Simulation summary

compound	symmetry	method	remark	result
GdSn₂Zn	P4/nmm	DFT (r2SCAN)	other calculations of this phase find no net moment	magnetic moment 7.09 μB per formula unit
InO₁₂Sn₃Tl₃	P1̄	HSEsol	-	total spin moment 0.00 μB/formula unit